At the r²SCAN+rVV10 with HSE06 band edges level, cadmium telluride (110) covered by calcium dialuminate (11-1) shows a VBO (CaAl₄O₇ relative to CdTe) of -2.67 eV and a CBO (CaAl₄O₇ relative to CdTe) of 1.92 eV.
At the DFT-r2SCAN level, tetragonal GaFeMo₂N (space group P4/mmm) shows a reflectivity at 450 nm of 53 %, a reflectivity at 550 nm of 61 %, a reflectivity at 633 nm of 57 % and a reflectivity at 650 nm of 57 %.
At the DFT-r2SCAN level, orthorhombic InSc₂Y₃N₆ (space group Cmmm) (remark: without LO-TO splitting) shows a top zone-centre optical mode of 558 cm-1.
At the r²SCAN+U+rVV10 level, triclinic MnCo₅MgO₁₂ (space group P1) shows a Vzz(Mg) of -0.82 ×10²¹ V/m², a magnesium electric field gradient (EFG) asymmetry parameter of 0.05, a magnitude of CQ(Mg) of 3.93 MHz, a highest nuclear quadrupole resonance frequency of magnesium of 1.18 MHz, a Vzz(Mn) of 1.47 ×10²¹ V/m² and a manganese electric field gradient (EFG) asymmetry parameter of 0.05.
According to r²SCAN with HSE06 band edges, Co on Al's site in Al2CS (space group I-42d) has a free-to-bound emission linewidth at 300 K (hole capture in charge state -1) of 0.36 eV.
At the Stillinger-Weber (force field) level, rhombohedral HgCd₄Se₂Te₃ (space group R3m) (under uniaxial strain of +3.6% in the [11-20] direction) shows a volume per atom of 31.8 Å^3/atom.
At the DFT-r2SCAN level, RbK3(SeO4)2 (space group P-3m1) shows a mh (∥ ab) of 11 m_0 and a hole effective mass along c of 19 m_0.
At the SevenNet-l3i5 (machine-learned potential) level, rhombohedral In₃ScTe₆ (space group R3) shows a volume per atom of 33.3 Å^3/atom.